DFT results

[r2SCAN] Sc2Mn17C2 in C2/m, No. 12: site moments (C) = -0.11 μB
[r2SCAN+SOC] platinum disulfide (PtS2) in R-3m, No. 166 (remark: The undoped crystal's own electrons and holes change the coefficient by 10 μV/K or more up to 10¹⁸ per cm³ at 900 K, and the second set's often at heavier doping and lower temperature too. Those values hang on the gap, and on giving electrons and holes the same relaxation time. r2SCAN usually makes a gap too narrow. HSE06 gives these bands a gap of 1.77 eV): undoped Seebeck coefficient (600 K) = -484 μV/K, undoped Seebeck coefficient (900 K) = -347 μV/K
[r2SCAN] RhSbS in P2_13, No. 198: largest longitudinal e = 0.13 C/m², largest longitudinal d = 0.9 pC/N, largest shear d = 1.6 pC/N, size of hydrostatic d = 0.0 pC/N, largest longitudinal g = 4.7 mV m/N, largest thickness coupling k2 = 0.0 %
[rVV10] MnPtSe4 in C2/m, No. 12, two-dimensional (2D) nanosheet, 2 layers (remark: not the ground state): cleavage energy = 0.51 J/m2
[r2SCAN+rVV10 with HSE06 band edges] Ba3Sr3Sb2N2 in P6_3/mmc, No. 194, O replacing Sb (OSb), site 2a at 0 0 0 (remark: further charges may be stable): transition level above valence band (+1/0) = 0.82 eV, transition level below conduction band (+1/0) = 0.52 eV
[r2SCAN+U] Li4Ni3Mn3W2O16 in Cm, No. 8: largest atomic moment = 3.29 μB, magnetisation = 0.04 T, lead of parallel spins over the best other order = -28 meV per magnetic atom
[r2SCAN] AuZr2S4 in Fd-3m, No. 227: absorption of a small sphere in water (400 to 700 nm) = 13 μm²/μm³, absorption of a small sphere in water (700 to 1350 nm) = 4.6 μm²/μm³
[r2SCAN] amorphous Hf52Zr31Si17 oxide (remark: a learned potential made the glass): static dielectric constant = 17.044
[r2SCAN] V6CrCo in Pm-3, No. 200: mean spins with what they induce (Cr) = 1.22 μB
[mBEEF] NiAu4Ag in P4/mmm, (101) surface, 11.1 Å film: density of states within about 0.2 eV of the Fermi level = 0.654 states/eV per atom
[optPBE-vdW] Y3ScTe8 in C2, No. 5 (remark: doubtful: it includes the strain energy of another functional's geometry): formation energy = -1.16 eV/atom
[OFR2] cubic SrTiO3 in Pm-3m: onset of strong absorption (10 per μm) = 2.755 eV, reflectance at 589 nm = 21.87 %, refractive index at 589 nm = 2.757, extinction coefficient at 589 nm = 0.000, refractive index at 193 nm = 1.818, extinction coefficient at 193 nm = 0.747 [experiment: refractive index = 2.41 (cubic, mean index)]
[HSE06] ZnGa3ON3 in P1, No. 1: calculated least direct gap = 2.61 eV, calculated band gap with spin-orbit coupling = 2.61 eV
[r2SCAN] Nb3Cr in Fm-3m, No. 225, Mn replacing Cr (MnCr), 1 in 8: density of states within about 0.4 eV of the Fermi level = 1.201 states/eV per atom
[r2SCAN] Ca2Ni6SiP in R-3m, No. 166: interband ε2 (0.5 eV) = 64, interband ε2 (0.75 eV) = 28, interband ε2 (1 eV) = 30, interband ε2 (1.25 eV) = 27, interband ε2 (1.5 eV) = 25, interband ε2 (2 eV) = 17
[PBEsol] Pd2AlPb in P2_1/c, No. 14: lowest optical phonon at the zone centre (negative if imaginary) = 51.58 cm⁻¹
[r2SCAN+rVV10] Ti3TaSe6Te2 in P2/m, No. 10, on the lattice of Hf3TaSe6Te2: lowest optical phonon at the zone centre (negative if imaginary) = -32.24 cm⁻¹
[r2SCAN] La2NiAuZn in P21/m: interband ε2 (0.5 eV) = 81, interband ε2 (0.75 eV) = 52, interband ε2 (1 eV) = 40, interband ε2 (1.25 eV) = 29, interband ε2 (1.5 eV) = 21, interband ε2 (2 eV) = 18
[r2SCAN+rVV10] Ag2HgGeTeS3 in Cm, (110) surface, ending in half a plane of Hg over Te, from the bulk band edges: surface electron affinity = 4.80 eV
[r2SCAN0] La4Zn3O9 in Pnma, No. 62: calculated band gap = 4.47 eV
[r2SCAN] AgZn2GaSe4 in I-42m (remark: signs depend on the cell's orientation): Pockels coefficient (r41) = 3.31 pm/V, Pockels coefficient (r63) = 3.09 pm/V
[r2SCAN] SnGeO4 in Cmmm, at 600 K: median free path (heat carriers) = 25 nm, median speed (heat carriers) = 4.2 km/s, median lifetime (heat carriers) = 5.4 ps
[r2SCAN] Rh2PtB2 in Cc, No. 9: wavelength (dip in reflectance) = 520 nm, reflectance (dip in reflectance) = 41 %
[r2SCAN+SOC] molybdenum ditelluride (MoTe2) in P-6m2, No. 187 (remark: The undoped crystal's own electrons and holes change the coefficient by 10 μV/K or more up to 10¹⁹ per cm³ at 900 K, and the second set's often at heavier doping and lower temperature too. Those values hang on the gap, and on giving electrons and holes the same relaxation time. r2SCAN usually makes a gap too narrow. HSE06 gives these bands a gap of 1.25 eV): undoped conductivity over relaxation time (a, 600 K) = 0.0010 ×10¹⁸ per Ω m s, undoped conductivity over relaxation time (a, 900 K) = 0.044 ×10¹⁸ per Ω m s, undoped conductivity over relaxation time (c, 600 K) = 0.00035 ×10¹⁸ per Ω m s, undoped conductivity over relaxation time (c, 900 K) = 0.017 ×10¹⁸ per Ω m s